Computed values

We ran DFT-r2SCAN on cesium potassium zinc oxide (CsKZnO$_2$) (No. 107) and found that its average high-frequency dielectric constant is 2.873, its long-wavelength index of refraction (isotropic average) is 1.695 and its linear birefringence (e-ray index minus o-ray index) is 0.114. We ran DFT-r2SCAN on strontium calcium palladium arsenide (Sr$_2$CaPd$_3$As$_4$) (No. 115) and found that its reflectivity for light of wavelength 450 nm is 28 %, its reflectivity for light of wavelength 550 nm is 30 %, its reflectivity for light of wavelength 633 nm is 39 % and its reflectivity for light of wavelength 650 nm is 40 %. When titanium silicide (Ti$_{13}$Si$_3$) (No. 25) is calculated with DFT-r2SCAN, the magnetic moment is 0.0 μ_B/atom. We ran r2SCAN+rVV10 with HSE06 band edges on N$_\text{Se}$ in AgGaSiSe$_4$ (No. 82) (in the growth environment that most promotes this defect) and found that its formation energy with the Fermi level at midgap is 2.20 eV. We ran rVV10 on plutonium bismuth arsenide (Pu$_4$BiAs$_3$) (No. 221) and found that its magnetic moment is 2.5 μ_B/atom. We ran r2SCAN+rVV10 on potassium mercury bromide (K$_2$Hg$_3$Br$_8$) (No. 12) and found that its theoretical electronic band gap is 2.6 eV. When MgZn2-type SmRu$_2$(10$\bar{1}$0) surface (terminated by Sm$_2$Ru over 2 Ru) is calculated with DFT-r2SCAN, the workfunction is 2.9 eV. We ran DFT-PBEsol on TaVB4 (Immm) and found that its room-temperature resistivity is 13 μΩ cm.